compound & space group & functional & permittivity at 633 nm (ε1) & permittivity at 633 nm (ε2) \\
\hline
GaPtRh₃ & C2/c, #15 & r²SCAN & -18 & 33 \\